1. CaNb₂O₄ (calcium niobium oxide) (Pbcm): r2SCAN with spin–orbit coupling Seebeck tensor component Saa at 900 K without doping 455 μV/K, undoped thermopower at 900 K with ∇T along c 389 μV/K